DFT results

With PET-MAD-S 1.6 (machine-learned potential), we obtain for monoclinic Cd2Bi2O7 (C2/m, No. 12) a unit cell volume of 365.0 Å³ and a number of atoms in the cell of 22.
With r²SCAN+rVV10, we obtain for SrGeI4 (P21/m) a unit cell volume of 482.2 Å³ and a number of atoms in the cell of 12.
With PET-MAD-S 1.6 (machine-learned potential), we obtain for rhombohedral LaYGeSe (R3m, No. 160) a unit cell volume (hexagonal axes, Z = 3) of 331.8 Å³ and a volume per atom of 27.65 Å³.
Calculations on orthorhombic HfTaSi4 (F222, No. 22) with PBE yield a unit cell volume of 368.6 Å³ and a number of atoms in the cell of 24.
With rigid-ion Morse (force field), we obtain for h-magnesium oxide a unit cell volume (Z = 2) of 45.21 Å³ and a volume per atom of 11.30 Å³.
With PBE, we obtain for monoclinic In9AlGa2As12 (Cm, No. 8) a unit cell volume of 1351 Å³ and a number of formula units Z of 2.
With HSE06, we obtain for monoclinic YIn4GaN6 (C2/m, No. 12) a unit cell volume of 296.7 Å³ and a number of atoms in the cell of 24.
With r²SCAN, we obtain for monoclinic Ca2LuRuO6 (P2_1/c, No. 14) a unit cell volume of 248.4 Å³ and a number of atoms in the cell of 20.
With LDA, we obtain for cubic InYScAl (F-43m, No. 216) a unit cell volume of 344.0 Å³ and a number of formula units Z of 4.
Calculations on NiFe3O6 (Cmmm) with PBEsol (remark: not the ground state; doubtful: the cells may be in different spin or electronic states, so their differences needn't come from the stated change) yield a unit cell volume (20 atoms) of 181.9 Å³.
With r²SCAN0, we obtain for α-calcium a unit cell volume of 177.5 Å³ and a number of atoms in the cell of 4.
Calculations on trigonal PbMg7S6Se2 (P3m1, No. 156) with SevenNet-l3i5 (machine-learned potential) yield a unit cell volume (Z = 1) of 407.1 Å³.
Calculations on monoclinic Ag4TeS (P2_1, No. 4) with r²SCAN+rVV10 yield a unit cell volume of 249.8 Å³ and a number of formula units Z of 2.
Calculations on trigonal CdMg2O3 (P-3m1, No. 164) with PBEsol yield a unit cell volume of 63.32 Å³ and a number of atoms in the cell of 6.
Calculations on monoclinic Sr2In2Bi2As (C2/m, No. 12) with r²SCAN+rVV10 yield a unit cell volume of 438.2 Å³ and a number of formula units Z of 2.
Calculations on triclinic SbAsNb2O8 (P1, No. 1) with PBEsol yield a unit cell volume of 155.4 Å³ and a number of formula units Z of 1.